{"compound": "NaCl-type magnesium selenide", "method": "MACE-MPA-0+D3(BJ) (machine-learned potential)", "volume of the conventional unit cell [Å³]": 159.1, "number of formula units Z": 4}
{"compound": "Hf3Zr2SSe9", "space_group": "P3m1", "method": "rev-vdW-DF2", "volume of the conventional unit cell (15 atoms) [Å³]": 369.9}
{"compound": "TlCu2F5", "space_group": "C2/c", "method": "r2SCAN", "volume of the conventional unit cell [Å³]": 463.7, "number of atoms in the cell": 32}
{"compound": "MgCd2S2Se", "space_group": "I4mm", "method": "PBEsol", "volume of the conventional unit cell [Å³]": 240.5, "number of formula units Z": 2, "volume per atom [Å³]": 20.04}
{"compound": "InAl2As3", "space_group": "Pmn21", "method": "r2SCAN+rVV10", "volume of the conventional unit cell (Z = 2) [Å³]": 292.4, "volume per atom [Å³]": 24.37}
{"compound": "La3SmAl2", "space_group": "Fmm2", "method": "r2SCAN", "volume of the conventional unit cell (Z = 4) [Å³]": 705.6, "volume per atom [Å³]": 29.40}
{"compound": "rosiaite (lead metaantimonate)", "method": "PBEsol", "volume of the conventional unit cell [Å³]": 131.3, "number of formula units Z": 1}
{"compound": "AlBAs2", "space_group": "R3m", "method": "SevenNet-l3i5 (machine-learned potential)", "volume of the conventional unit cell (hexagonal axes) [Å³]": 226.8, "number of atoms in the cell": 12}
{"compound": "Mg5In3", "space_group": "P3m1", "method": "PET-OMat-S (machine-learned potential)", "volume of the conventional unit cell [Å³]": 194.4, "number of atoms in the cell": 8}
{"compound": "Ru3Si", "space_group": "P4/mmm", "method": "r2SCAN", "volume of the conventional unit cell [Å³]": 51.96, "number of formula units Z": 1}
{"compound": "3C-SiC", "space_group": "F-43m", "method": "r2SCAN", "volume of the conventional unit cell (8 atoms) [Å³]": 82.67}
{"compound": "Pt4Ag2Se5S", "space_group": "Cm", "method": "PET-OMat-S+D3(BJ) (machine-learned potential)", "volume of the conventional unit cell [Å³]": 469.9, "number of atoms in the cell": 24}
{"compound": "chalcopyrite zinc germanium diphosphide", "space_group": "I-42d", "method": "PBEsol", "volume of the conventional unit cell [Å³]": 315.1, "number of atoms in the cell": 16}
{"compound": "Li3Fe2(AsO4)3", "space_group": "P21/c", "method": "r2SCAN+U", "volume of the conventional unit cell [Å³]": 945.6, "number of formula units Z": 4}
{"compound": "Ta5Nb3C8", "space_group": "R-3m", "method": "r2SCAN", "volume of the conventional unit cell (hexagonal axes, 48 atoms) [Å³]": 535.9}
{"compound": "In3Ga3P2As4", "space_group": "P3m1", "method": "vdW-DF2", "volume of the conventional unit cell [Å³]": 335.2, "number of formula units Z": 1, "volume per atom [Å³]": 27.94}
{"compound": "IrPb", "space_group": "Cmcm", "method": "vdW-DF-cx", "volume of the conventional unit cell [Å³]": 169.7, "number of formula units Z": 4}
{"compound": "dicesium oxide", "space_group": "Pnma", "method": "PBE", "volume of the conventional unit cell (12 atoms) [Å³]": 446.4, "volume per atom [Å³]": 37.20}
{"compound": "palladium", "method": "PBE", "volume of the conventional unit cell (4 atoms) [Å³]": 61.25, "volume per atom [Å³]": 15.31}
{"compound": "KB2BiO6", "space_group": "R-3", "method": "optB88-vdW", "volume of the conventional unit cell (hexagonal axes) [Å³]": 414.9, "number of atoms in the cell": 30}
{"compound": "TiPd6Zn5", "space_group": "P2/m", "method": "r2SCAN", "volume of the conventional unit cell (12 atoms) [Å³]": 170.2, "volume per atom [Å³]": 14.18}
{"compound": "KCuTe", "space_group": "Cmcm", "method": "PBE", "volume of the conventional unit cell [Å³]": 417.1, "number of formula units Z": 4}
{"compound": "rocksalt mercury monoxide", "space_group": "Fm-3m", "method": "HSE06", "volume of the conventional unit cell [Å³]": 113.8, "number of formula units Z": 4, "volume per atom [Å³]": 14.23}
{"compound": "iron trigallide", "space_group": "P42/mnm", "method": "r2SCAN+rVV10", "volume of the conventional unit cell [Å³]": 245.9, "number of atoms in the cell": 16}